orthorhombic Sr3Au4 [No. 71] by r2SCAN => elastic stiffness C44 17.3 GPa, elastic stiffness C55 14.0 GPa, elastic stiffness C66 28.9 GPa
rhombohedral SrTi4(PO4)6 [No. 148] by r2SCAN => elastic stiffness C11 120 GPa, elastic stiffness C12 6.0 GPa, elastic stiffness C13 57.6 GPa, elastic stiffness C33 177 GPa, elastic stiffness C44 67.3 GPa, elastic stiffness C14 -11.1 GPa
monoclinic La4GaTeSe2 [No. 10] by r2SCAN+rVV10 => elastic stiffness C11 102 GPa, elastic stiffness C12 38.4 GPa, elastic stiffness C13 45.7 GPa, elastic stiffness C22 92.3 GPa, elastic stiffness C23 55.9 GPa, elastic stiffness C33 90.3 GPa
monoclinic Pt2TiS6 [No. 12] by r2SCAN+rVV10 => elastic stiffness C46 4.3 GPa
monoclinic Na2Sb4O7 [No. 15] by r2SCAN => elastic stiffness C44 22.8 GPa, elastic stiffness C55 14.4 GPa, elastic stiffness C66 13.9 GPa, elastic stiffness C15 -8.2 GPa, elastic stiffness C25 0.7 GPa, elastic stiffness C35 -13.7 GPa
HfTi2Ni4As4 [Pm] by r2SCAN => elastic stiffness C44 79.1 GPa, elastic stiffness C55 68.2 GPa, elastic stiffness C66 84.4 GPa, elastic stiffness C15 5.4 GPa, elastic stiffness C25 0.4 GPa, elastic stiffness C35 8.2 GPa
monoclinic KNaPt(CN)4·3H2O [No. 9] by r2SCAN+rVV10 => elastic stiffness C11 46.5 GPa, elastic stiffness C12 21.4 GPa, elastic stiffness C13 21.7 GPa, elastic stiffness C22 43.1 GPa, elastic stiffness C23 18.9 GPa, elastic stiffness C33 37.9 GPa
Ba3Mo2O8 [C2] by r2SCAN+U => elastic stiffness C46 -11.7 GPa
CsCl-type rubidium bromide by r2SCAN+rVV10 => elastic stiffness C11 40.8 GPa, elastic stiffness C12 9.1 GPa, elastic stiffness C44 9.9 GPa
trigonal ZnTiWO6 [No. 163] by r2SCAN => elastic stiffness C11 332 GPa, elastic stiffness C12 159 GPa, elastic stiffness C13 79.7 GPa, elastic stiffness C33 191 GPa, elastic stiffness C44 42.9 GPa, elastic stiffness C15 -14.7 GPa
triclinic C11H8BrNO3 [No. 2] by r2SCAN+rVV10 => elastic stiffness C11 15.4 GPa, elastic stiffness C12 11.0 GPa, elastic stiffness C13 12.1 GPa, elastic stiffness C22 41.6 GPa, elastic stiffness C23 10.4 GPa, elastic stiffness C33 17.9 GPa
monoclinic Mg3PdGa3 [No. 12] by r2SCAN => elastic stiffness C11 143 GPa, elastic stiffness C12 45.3 GPa, elastic stiffness C13 46.5 GPa, elastic stiffness C22 67.0 GPa, elastic stiffness C23 48.4 GPa, elastic stiffness C33 136 GPa
orthorhombic Ta3Rh3Pd2 [No. 47] by r2SCAN => elastic stiffness C44 139 GPa, elastic stiffness C55 128 GPa, elastic stiffness C66 137 GPa
triclinic Tl2U3O8(IO3)4 [No. 2] by r2SCAN => elastic stiffness C45 -0.3 GPa, elastic stiffness C46 1.2 GPa, elastic stiffness C56 -4.4 GPa
triclinic Mn4(P4O13)(PO4)(P2O7) [No. 2] by r2SCAN+U => elastic stiffness C11 120 GPa, elastic stiffness C12 57.4 GPa, elastic stiffness C13 41.1 GPa, elastic stiffness C22 110 GPa, elastic stiffness C23 42.2 GPa, elastic stiffness C33 163 GPa
orthorhombic Sr3LaNi2O8 [No. 38] by r2SCAN+U => elastic stiffness C44 68.6 GPa, elastic stiffness C55 68.5 GPa, elastic stiffness C66 95.6 GPa
trigonal ZrTiInN [No. 164] by r2SCAN => elastic stiffness C11 270 GPa, elastic stiffness C12 82.2 GPa, elastic stiffness C13 79.5 GPa, elastic stiffness C33 265 GPa, elastic stiffness C44 94.3 GPa, elastic stiffness C14 -8.3 GPa
orthorhombic Rb2PtSeS [No. 44] by r2SCAN+rVV10 => elastic stiffness C11 118 GPa, elastic stiffness C12 17.8 GPa, elastic stiffness C13 26.7 GPa, elastic stiffness C22 58.6 GPa, elastic stiffness C23 20.9 GPa, elastic stiffness C33 52.5 GPa
orthorhombic BiO(NO3) (bismuthyl nitrate) [No. 54] by r2SCAN+rVV10 => elastic stiffness C11 147 GPa, elastic stiffness C12 43.1 GPa, elastic stiffness C13 47.4 GPa, elastic stiffness C22 71.1 GPa, elastic stiffness C23 42.8 GPa, elastic stiffness C33 143 GPa
Ca3Mg2Cu4 [C2/m] by r2SCAN => elastic stiffness C11 60.2 GPa, elastic stiffness C12 33.5 GPa, elastic stiffness C13 27.6 GPa, elastic stiffness C22 73.9 GPa, elastic stiffness C23 48.6 GPa, elastic stiffness C33 61.9 GPa
monoclinic C10H18N2O7 [No. 7] by r2SCAN+rVV10 => elastic stiffness C46 2.7 GPa
La4RhInGe4 [C2/m] by r2SCAN => elastic stiffness C44 53.7 GPa, elastic stiffness C55 26.4 GPa, elastic stiffness C66 50.2 GPa, elastic stiffness C15 -0.6 GPa, elastic stiffness C25 0.6 GPa, elastic stiffness C35 -4.4 GPa
orthorhombic VPd6Pt2 [No. 69] by r2SCAN => elastic stiffness C11 263 GPa, elastic stiffness C12 183 GPa, elastic stiffness C13 192 GPa, elastic stiffness C22 268 GPa, elastic stiffness C23 178 GPa, elastic stiffness C33 257 GPa
orthorhombic Ba3Ga2Si2 [No. 71] by r2SCAN => elastic stiffness C44 22.9 GPa, elastic stiffness C55 14.6 GPa, elastic stiffness C66 35.5 GPa